PBE run on half-Heusler ZrCoBi finished: unit cell volume = 240.5 Å³, number of formula units Z = 4
PBEsol run on Ba2Au3In4Ga in P-4m2 finished: unit cell volume = 255.5 Å³, number of atoms in the cell = 10
PBE run on NbZrSiO₆ in P3m1 finished: unit cell volume = 89.98 Å³, number of atoms in the cell = 9, volume per atom = 9.998 Å³
PBEsol run on full-Heusler ZrCo₂Ga in Fm-3m finished: unit cell volume = 213.5 Å³, number of atoms in the cell = 16
PET-OMat-S (machine-learned potential) run on Sc3SbTe2 in C2/c finished: unit cell volume (Z = 4) = 615.8 Å³, volume per atom = 25.66 Å³
r2SCAN run on Si2CO6 in Imma finished: unit cell volume (Z = 4) = 447.8 Å³
PET-MAD-S 1.6 (machine-learned potential) run on Hf3ZrN4 in Cmmm finished: unit cell volume = 188.2 Å³, number of atoms in the cell = 16
r2SCAN run on VPt₂Ni₂ in C2/m finished: unit cell volume (Z = 2) = 128.7 Å³
r2SCAN+rVV10 run on In₂Te₅ (diindium pentatelluride) in I4/m finished: unit cell volume = 482.9 Å³, number of formula units Z = 2, volume per atom = 34.49 Å³
PET-OMat-S (machine-learned potential) run on Mg2Cd2SeTe3 in Pmmm finished: unit cell volume = 212.8 Å³, number of formula units Z = 1
PBEsol run on Ni₄GeSi₃ in P2₁ finished: unit cell volume = 194.3 Å³, number of formula units Z = 2
r2SCAN run on La3AsN in R-3 finished: unit cell volume (hexagonal axes, Z = 6) = 822.3 Å³
LDA run on 1T-niobium(IV) telluride in P-3m1 finished: unit cell volume (Z = 1) = 74.57 Å³, volume per atom = 24.86 Å³
rVV10 run on pyrophanite (manganese metatitanate) in R-3 finished: unit cell volume (hexagonal axes, 30 atoms) = 329.4 Å³
GAM run on ZnAl₄As₄S in R3m finished: unit cell volume (hexagonal axes) = 703.1 Å³, number of formula units Z = 3
PET-OMat-S (machine-learned potential) run on CdCuO2 in P3m1 finished: unit cell volume = 168.6 Å³, number of atoms in the cell = 12
PBEsol run on W2Cu5Pt7Au2 in I-42m finished: unit cell volume = 456.1 Å³, number of atoms in the cell = 32
SevenNet-l3i5 (machine-learned potential) run on ZnZrF₆ (zinc fluorozirconate) in P-31c finished: unit cell volume = 240.4 Å³, number of formula units Z = 2, volume per atom = 15.02 Å³
r2SCAN+rVV10 run on Cu3TaTe3Se in R3m finished: unit cell volume (hexagonal axes, Z = 3) = 597.6 Å³, volume per atom = 24.90 Å³
MACE-MPA-0 (machine-learned potential) run on Mg2SnZrO6 in I4/m finished: unit cell volume (Z = 2) = 252.1 Å³
r2SCAN+rVV10 run on SrCa2AgN in P4/mmm finished: unit cell volume = 122.3 Å³, number of formula units Z = 1
r2SCAN run on HfWTi₃C₅ in R3m finished: unit cell volume (hexagonal axes, 30 atoms) = 319.5 Å³, volume per atom = 10.65 Å³
r2SCAN+rVV10 run on K₃ZrS₃ in C2/m finished: unit cell volume (Z = 4) = 844.5 Å³
r2SCAN+rVV10 run on Cs₂BeSiO₄ in Cmc2₁ finished: unit cell volume = 524.5 Å³, number of atoms in the cell = 32
r2SCAN+rVV10 run on Ta₃Ga₂ in P4/mbm finished: unit cell volume (10 atoms) = 162.8 Å³
vdW-DF3-opt2 run on Ta₂V₂WMo in P4mm finished: unit cell volume (6 atoms) = 92.79 Å³
PBEsol run on HfZrAg in I4mm finished: unit cell volume (6 atoms) = 121.5 Å³
r2SCAN run on Fe₆WO₁₂ in R-3 finished: unit cell volume (hexagonal axes, 57 atoms) = 660.6 Å³
PBEsol run on HgBiSb in P3m1 finished: unit cell volume (3 atoms) = 87.27 Å³
PBEsol run on Ruddlesden-Popper distrontium titanate in I4/mmm finished: unit cell volume (Z = 2) = 187.2 Å³
SCAN run on CsCuC2 in P4/mmm finished: unit cell volume = 112.2 Å³, number of formula units Z = 1
r2SCAN run on TiNb in Pmmn finished: unit cell volume (Z = 2) = 71.69 Å³, volume per atom = 17.92 Å³